formula; space group; system; method; Sb isomer shift δ (vs. InSb) [mm/s]; nuclear quadrupole coupling constant of antimony [mm/s]; EFG Vzz (Sb) [×10²¹ V/m²]; η of the EFG at Sb
Ba3SrSb3; P213; 121Sb Mössbauer spectrum; r²SCAN+rVV10; 0.79; -1.85; 4.22; 0.29